{"compound": "Ti2Ni2InSb", "space_group": "I-42d", "system": "holes", "method": "r²SCAN with spin–orbit coupling", "remark": "The undoped crystal's own electrons and holes change the coefficient by 10 μV/K or more up to 10¹⁹ per cm³ at 600 K and up to 10²⁰ at 900 K, and the second set's often at heavier doping and lower temperature too. Those values, of which some even have their sign reversed, hang on the gap, and on giving electrons and holes the same relaxation time. HSE06 gives these bands a gap of 0.60 eV", "Seebeck coefficient at 900 K (doping 1e+18 per cm³) [μV/K]": -124, "Seebeck coefficient at 900 K (doping 1e+19 per cm³) [μV/K]": -65, "Seebeck coefficient at 900 K (doping 1e+20 per cm³) [μV/K]": 286, "Seebeck coefficient at 900 K (doping 1e+21 per cm³) [μV/K]": 211}
{"compound": "ordered In0.75Ga0.25P", "space_group": "P-43m, cubic", "system": "negative charge carriers (e⁻)", "method": "HSE06 with spin–orbit coupling", "Seebeck coefficient at 900 K (doping 1e+18 per cm³) [μV/K]": -379, "Seebeck coefficient at 900 K (doping 1e+19 per cm³) [μV/K]": -206, "Seebeck coefficient at 900 K (doping 1e+20 per cm³) [μV/K]": -110}
{"compound": "rutile PtO2", "space_group": "P42/mnm", "system": "holes", "method": "HSE06 with spin–orbit coupling", "Seebeck coefficient at 900 K (doping 1e+18 per cm³) [μV/K]": 6, "Seebeck coefficient at 900 K (doping 1e+19 per cm³) [μV/K]": 479, "Seebeck coefficient at 900 K (doping 1e+20 per cm³) [μV/K]": 314, "Seebeck coefficient at 900 K (doping 1e+21 per cm³) [μV/K]": 170}
{"compound": "BaSrSn", "space_group": "Pnma, orthorhombic", "system": "p-type carriers", "method": "r²SCAN with spin–orbit coupling", "remark": "The undoped crystal's own electrons and holes change the coefficient by 10 μV/K or more up to 10¹⁹ per cm³ at 600 K and up to 10²⁰ at 900 K, and the second set's often at heavier doping and lower temperature too. Those values, of which some even have their sign reversed, hang on the gap, and on giving electrons and holes the same relaxation time. r2SCAN usually makes a gap too narrow. HSE06 gives these bands a gap of 0.33 eV", "Seebeck coefficient at 900 K (doping 1e+18 per cm³) [μV/K]": -70, "Seebeck coefficient at 900 K (doping 1e+20 per cm³) [μV/K]": 192, "Seebeck coefficient at 900 K (doping 1e+21 per cm³) [μV/K]": 72}
{"compound": "Mg2(BO3)F", "space_group": "Pnma, orthorhombic", "system": "p-type carriers", "method": "r²SCAN with spin–orbit coupling", "remark": "The holes are so heavy that they may hop rather than move in bands, which the calculation assumes", "Seebeck coefficient at 900 K (doping 1e+18 per cm³) [μV/K]": 864, "Seebeck coefficient at 900 K (doping 1e+19 per cm³) [μV/K]": 666, "Seebeck coefficient at 900 K (doping 1e+20 per cm³) [μV/K]": 467, "Seebeck coefficient at 900 K (doping 1e+21 per cm³) [μV/K]": 267}
{"compound": "ZnZr(SO4)3", "space_group": "R3c, rhombohedral", "system": "p-type carriers", "method": "r²SCAN with spin–orbit coupling", "remark": "The holes are so heavy that they may hop rather than move in bands, which the calculation assumes", "Seebeck coefficient at 900 K (doping 1e+18 per cm³) [μV/K]": 817, "Seebeck coefficient at 900 K (doping 1e+19 per cm³) [μV/K]": 619, "Seebeck coefficient at 900 K (doping 1e+20 per cm³) [μV/K]": 420, "Seebeck coefficient at 900 K (doping 1e+21 per cm³) [μV/K]": 220}
{"compound": "SrZnO2", "space_group": "P3121, trigonal", "system": "p-type carriers", "method": "HSE06 with spin–orbit coupling", "Seebeck coefficient at 900 K (doping 1e+18 per cm³) [μV/K]": 875, "Seebeck coefficient at 900 K (doping 1e+19 per cm³) [μV/K]": 677, "Seebeck coefficient at 900 K (doping 1e+20 per cm³) [μV/K]": 479, "Seebeck coefficient at 900 K (doping 1e+21 per cm³) [μV/K]": 281}
{"compound": "Ta2Ru3Sn2", "space_group": "R3m, rhombohedral", "system": "negative charge carriers (e⁻)", "method": "r²SCAN with spin–orbit coupling", "remark": "The undoped crystal's own electrons and holes change the coefficient by 10 μV/K or more up to 10¹⁸ per cm³ at 600 K and up to 10¹⁹ at 900 K, and the second set's often at heavier doping and lower temperature too. Those values hang on the gap, and on giving electrons and holes the same relaxation time. HSE06 gives these bands a gap of 0.84 eV", "Seebeck coefficient at 900 K (doping 1e+18 per cm³) [μV/K]": -38, "Seebeck coefficient at 900 K (doping 1e+19 per cm³) [μV/K]": -194, "Seebeck coefficient at 900 K (doping 1e+20 per cm³) [μV/K]": -239, "Seebeck coefficient at 900 K (doping 1e+21 per cm³) [μV/K]": -105}